Calculated properties

PET-OMat-S (machine-learned potential) predicts that tetragonal BaCdAu2Ga (I-4m2) has a conventional cell volume (10 atoms) of 255.6 Å³.

HSE06 hybrid DFT gives tetragonal BeRuSi (I4mm) a conventional cell volume (6 atoms) of 65.89 Å³ and a volume per atom of 10.98 Å³.

DFT (PBEsol) gives orthorhombic WMoIr2Co4 (Amm2) a conventional cell volume of 197.5 Å³ and a number of formula units Z of 2.

DFT (PBEsol) gives rhombohedral RbLi2AsBr6 (R-3) a conventional cell volume (hexagonal axes, 30 atoms) of 944.3 Å³ and a volume per atom of 31.48 Å³.

DFT (PBE) predicts that tetragonal U2Rh2Sn (P4/mbm) has a conventional cell volume (10 atoms) of 207.4 Å³.

DFT (PBEsol) predicts that monoclinic SnSi5C6 (Cm) has a conventional cell volume of 268.4 Å³ and a number of formula units Z of 2.

MACE-MPA-0 (machine-learned potential) predicts that tetragonal HfCo4Ge6 (I-42m) has a conventional cell volume (22 atoms) of 325.7 Å³.

DFT (PBEsol) gives tetragonal MoH (P4_2/mmc) a conventional cell volume (Z = 2) of 36.97 Å³.

r2SCAN meta-GGA gives hexagonal SrRh2Ga3 (P6/mmm) a conventional cell volume (6 atoms) of 109.1 Å³ and a volume per atom of 18.19 Å³.

PET-MAD-S 1.6 (machine-learned potential) predicts that tetragonal TaNb2Si2 (P4/mbm) has a conventional cell volume of 157.7 Å³ and a number of formula units Z of 2.

OFR2 predicts that hexagonal Mo3Co2Ni (P-6m2) has a conventional cell volume of 77.34 Å³ and a number of atoms in the cell of 6.

DFT (PBE) gives orthorhombic Ti8CN3 (C222) a conventional cell volume (Z = 2) of 310.9 Å³.

DFT (PBEsol) gives triclinic HgGa2SeTe3 (P1) a conventional cell volume of 209.1 Å³, a number of atoms in the cell of 7 and a volume per atom of 29.87 Å³.

DFT (PBEsol) predicts that hexagonal ZrNi6P4 (P-6m2) has a conventional cell volume (Z = 1) of 128.5 Å³.

TM predicts that tetragonal La2PSb (P4/mmm) has a conventional cell volume of 122.9 Å³ and a number of formula units Z of 1.

r2SCAN meta-GGA predicts that AlB2-type ThNi2 has a conventional cell volume of 54.36 Å³ and a number of atoms in the cell of 3.

PET-OMAD-S (machine-learned potential) gives WC-type TaN a conventional cell volume (Z = 1) of 21.27 Å³.

HISS predicts that hexagonal Hf2OsIn3 (P6_3/mmc) has a conventional cell volume of 235.4 Å³ and a number of formula units Z of 2.

r2SCAN+D3(BJ) predicts that orthorhombic ZrS2 (Cmc2_1) has a conventional cell volume (Z = 4) of 276.1 Å³.

PET-OMAD-S (machine-learned potential) gives rhombohedral Nb3Mo3AlSn (R3) a conventional cell volume (hexagonal axes, Z = 3) of 397.4 Å³.

DFT (PBEsol) gives cubic BaCaNiSbO6 (F-43m) a conventional cell volume (40 atoms) of 483.0 Å³.

MACE-MPA-0 (machine-learned potential) predicts that monoclinic InAl3BAs5 (Cm) has a conventional cell volume (20 atoms) of 450.1 Å³.

SevenNet-0 (machine-learned potential) gives monoclinic BaBiO3 (C2/m) a conventional cell volume of 344.6 Å³, a number of atoms in the cell of 20 and a volume per atom of 17.23 Å³.

r2SCAN+SOC gives rhombohedral Pt6Al5In3Si (R3) a conventional cell volume (hexagonal axes, 45 atoms) of 771.3 Å³.

r2SCAN meta-GGA gives Na9AsTe3 (Pm-3m) a conventional cell volume of 380.1 Å³ and a number of formula units Z of 1.

MACE-MPA-0 (machine-learned potential) predicts that tetragonal Pd2AuCu3 (P4/mmm) has a conventional cell volume (6 atoms) of 85.07 Å³.

DFT (PBEsol) gives orthorhombic TiIrPtAu (Pmmm) a conventional cell volume of 60.11 Å³ and a number of atoms in the cell of 4.

revPBE+D3 gives orthorhombic NiSO4 (Cmcm) (remark: D3 may have made this false) a conventional cell volume (24 atoms) of 259.0 Å³ and a volume per atom of 10.79 Å³.

DFT (PBEsol) predicts that cubic BaTiPt4 (F-43m) has a conventional cell volume of 444.5 Å³, a number of atoms in the cell of 24 and a volume per atom of 18.52 Å³.

DFT-LDA gives LiAlGe (F-43m) a conventional cell volume (12 atoms) of 206.7 Å³ and a volume per atom of 17.22 Å³.

HSE06+D3(BJ) predicts that LaIBr (P21/m) has a conventional cell volume of 205.4 Å³ and a number of atoms in the cell of 6.

r2SCAN meta-GGA gives cubic Mn2WGa (Fm-3m) a conventional cell volume of 226.7 Å³, a number of atoms in the cell of 16 and a volume per atom of 14.17 Å³.